{"compound": "K3AlP2", "space_group": "Ibam", "method": "PET-OMAD-S (machine-learned potential)", "lowest optical phonon frequency at Γ (imaginary shown as negative) [cm^-1]": 65.64}
{"compound": "sulvanite Cu3NbS4", "space_group": "No. 215", "system": "substitutional W impurity at the Nb site", "method": "r2SCAN with HSE06 band edges", "unpaired electron number in the q = +1 state": 0.00, "unpaired electron number in the q = 0 state": 1, "unpaired electron number in the q = -1 state": 2}
{"compound": "Cu1 Ge1 Se3 Y1", "space_group": "No. 63", "method": "r²SCAN", "convex hull distance ΔE_hull [meV atom⁻¹]": 146, "atomization energy per atom [eV atom⁻¹]": 4.17, "density [g/cc]": 5.43}
{"compound": "NbS2Cl2", "space_group": "C2/m", "method": "r2SCAN+rVV10", "percent change in lattice parameter a per 1% change in volume": 0.20, "axial strain εb (%) at a volume strain of 1%": 0.07, "per cent change in c-axis length for a unit-cell volume change of 1 per cent": 0.71}
{"compound": "F6 Na1 Pu2", "space_group": "No. 139", "method": "r2SCAN+U", "first-neighbor distance r(Pu–F) [angstrom]": 2.38, "first-neighbor distance r(Na–F) [angstrom]": 2.47}
{"compound": "Ag2 Be1 Se4 Sn1", "space_group": "No. 121", "method": "r2SCAN+rVV10", "electric field gradient Vzz at Ag [×10²¹ V/m²]": -6.59, "EFG asymmetry (Ag)": 0.00, "electric field gradient Vzz at Be [×10²¹ V/m²]": 0.00, "electric field gradient Vzz at Sn [×10²¹ V/m²]": 4.77, "EFG asymmetry (Sn)": 0.00, "electric field gradient Vzz at Se [×10²¹ V/m²]": 29.5}
{"compound": "Cr3 Pt1 V4", "space_group": "No. 123", "method": "r2SCAN+SOC", "orbital moment of V for c-axis magnetisation [μ_B]": -0.013, "orbital contribution to the V magnetic moment with spins oriented along the a axis [μ_B]": -0.011}
{"compound": "Ag1 Bi2 In1 S5", "space_group": "No. 36", "system": "Bi-on-Ag antisite, in the growth that favours it most", "method": "r2SCAN with HSE06 band edges", "charge-state -4 formation energy (EF at the VB maximum) [eV]": 7.91}